Computed values

- Y2ScIrGa3Sn2 (Amm2): HSE06 cell volume 377.1 Å³, number of atoms in the cell 18
- Sn7Ge3Si6 (Pm): PET-MAD-S 1.6 (machine-learned potential) conventional cell volume 430.4 Å³, number of atoms in the cell 16
- Ba2SiS4 (Ama2): r2SCAN+rVV10 unit cell volume 783.7 Å³, number of atoms in the cell 28
- Na3O(OH) (Pnma): r2SCAN unit cell volume 304.8 Å³, number of atoms in the cell 24, volume per atom 12.70 Å³
- Ga2AlSbAs2 (I-4m2): PBE cell volume 308.9 Å³, number of atoms in the cell 12
- cubic double perovskite Ba2YIrO6: r2SCAN cell volume V 583.2 Å³, number of formula units Z 4
- Cd2SiMoO7 (Cm): PBEsol unit cell volume 302.1 Å³, number of formula units Z 2
- Ti5Si2Sb2 (Cmce): r2SCAN+rVV10 unit cell volume (Z = 4) 624.2 Å³
- PbHg3Se2Te2 (Cm): LDA cell volume 488.7 Å³, number of atoms in the cell 16
- niobium(IV) selenide (NbSe2) (P-6m2): r2SCAN+rVV10 unit cell volume 73.38 Å³, number of formula units Z 1, volume per atom 24.46 Å³
- VCd3 (Pm-3m): AM05 (remark: not the ground state) unit-cell volume 73.97 Å³, number of atoms in the cell 4, volume per atom 18.49 Å³
- manganese(II) tellurite (MnTeO3) (P21/c): r2SCAN (remark: not the ground state) cell volume V 326.7 Å³, number of atoms in the cell 20
- SrSeO4 (P21/c): PBE cell volume 366.2 Å³, number of formula units Z 4
- InSbTe3 (C2/m): PBE+D3(BJ) volume of the conventional unit cell 614.7 Å³, number of formula units Z 4
- potassium thallium scandium fluoride (K2TlSc3F12) (R-3m): r2SCAN unit cell volume (hexagonal axes) 966.1 Å³, number of formula units Z 3
- Ba4GeTeIBr (P2/m): SevenNet-l3i5 (machine-learned potential) conventional cell volume (8 atoms) 348.4 Å³
- molybdenum iron antimonide (MoFeSb) (F-43m): r2SCAN conventional cell volume (Z = 4) 200.9 Å³
- manganese rhenium gallium silicide (Mn3ReGa4Si4) (I4mm): PET-OMat-S (machine-learned potential) conventional cell volume 309.8 Å³, number of formula units Z 2
- Pd6NiSn intermetallic (P4/mmm): SevenNet-0 (machine-learned potential) cell volume (8 atoms) 124.0 Å³
- silver palladium oxide (Ag2PdO2) (Immm): r2SCAN0 unit cell volume 135.9 Å³, number of atoms in the cell 10
- lanthanum lead arsenide (La5Pb3As) (P63/mcm): r2SCAN volume of the conventional unit cell 601.7 Å³, number of formula units Z 2
- cubic barium zirconium oxide: LDA unit cell volume (5 atoms) 71.61 Å³
- cobalt zirconium nickel silicide (CoZrNi2Si4) (Pm): PW91 volume of the unit cell (Z = 1) 108.7 Å³
- SrRh3P2 (C2/m): r2SCAN volume of the conventional unit cell 581.0 Å³, number of atoms in the cell 36, volume per atom 16.14 Å³
- molybdenum cobalt silicide (MoCo3Si4) (R3): PBEsol unit cell volume (hexagonal axes) 281.1 Å³, number of formula units Z 3
- Cr2S2BrCl (Pmm2): r2SCAN+rVV10 cell volume V (6 atoms) 126.4 Å³, volume per atom 21.06 Å³
- iridium disulphide (IrS2) (Pnma): LAK unit cell volume (24 atoms) 416.6 Å³
- Mg2Zn2SeTe3 (Fmm2): LDA volume of the conventional unit cell (32 atoms) 908.7 Å³, volume per atom 28.40 Å³
- Ga4PN3 (P-43m): PBE unit cell volume (Z = 1) 110.5 Å³
- ilmenite TiSnO3: r2SCAN unit cell volume (hexagonal axes) 483.0 Å³, number of formula units Z 6
- TaSiC2 (P63mc): PBE volume of the conventional unit cell (8 atoms) 99.46 Å³, volume per atom 12.43 Å³
- divanadium pentoxide (V2O5) (P-1): r2SCAN cell volume 270.9 Å³, number of formula units Z 3